Within r2SCAN, BaSr3Mg2 (P4mm) is found to have a DOS(EF) of 0.94 per eV per atom.
Within r2SCAN shifted to the HSE06 gap+SOC, Au₄Cs₅I (P4/mmm) is found to have a calculated absorption onset energy minus bandgap of 0.41 eV, a direct absorption edge (α = 10 μm⁻¹) of 2.48 eV, an α at 589 nm (direct transitions only) of 1.8 per μm and a theoretical maximum power conversion efficiency of a 0.5 μm thick solar cell from direct absorption of 17.6 %.
Co₆FeGa₄Mn (Cmmm) (2 + 2 superlattice) was studied in PBEsol, where its average volume per atom equals 11 A^3/atom.
Within r2SCAN+rVV10, ordered PbSe₀.₂S₀.₈ (C2/m) is found to have an electric field gradient Vzz at Se of -1.67 ×10²¹ V/m² and an electric field gradient asymmetry η at the selenium nucleus of 0.72.